{"compound": "C6O3N6", "space_group": "P63/m", "method": "r2SCAN+D4", "cell volume [Å³]": 422.1, "number of formula units Z": 2, "volume per atom [Å³]": 14.07}
{"compound": "In3AlNSb3", "space_group": "Cm", "method": "PET-OMat-S (machine-learned potential)", "cell volume (16 atoms) [Å³]": 414.0, "volume per atom [Å³]": 25.88}
{"compound": "Rb2CuFeCl6", "space_group": "Fm-3m", "method": "r2SCAN+U+rVV10", "cell volume [Å³]": 936.4, "number of formula units Z": 4, "volume per atom [Å³]": 23.41}
{"compound": "Tl(NH3)2F", "space_group": "C2/c", "method": "r2SCAN+rVV10", "cell volume [Å³]": 416.0, "number of atoms in the cell": 40}
{"compound": "cubic Laves phase LuFe2", "method": "vdW-DF3-opt2", "cell volume [Å³]": 350.6, "number of formula units Z": 8, "volume per atom [Å³]": 14.61}
{"compound": "NaB15", "space_group": "Imma", "method": "optB86b-vdW", "cell volume [Å³]": 506.9, "number of atoms in the cell": 64}
{"compound": "MgSiSe3", "space_group": "Cmc21", "method": "rev-vdW-DF2", "cell volume (20 atoms) [Å³]": 479.6}
{"compound": "SnGeSe4", "space_group": "P-3m1", "method": "r2SCAN+D3(BJ)", "cell volume (6 atoms) [Å³]": 147.3}
{"compound": "rubidium sodium calcium phosphide (RbNaCa2P2)", "space_group": "P4mm", "method": "r2SCAN+D4", "cell volume [Å³]": 183.4, "number of formula units Z": 1}
{"compound": "scandium nickel germanide (Sc5Ni4Ge6)", "space_group": "Immm", "method": "r²SCAN", "cell volume (Z = 2) [Å³]": 483.9}
{"compound": "Pt4P2O9", "space_group": "Pnma", "method": "PBEsol", "cell volume (Z = 4) [Å³]": 743.9}
{"compound": "TaNbP2O10", "space_group": "P4mm", "method": "MACE-MPA-0 (machine-learned potential)", "cell volume [Å³]": 175.1, "number of atoms in the cell": 14, "volume per atom [Å³]": 12.50}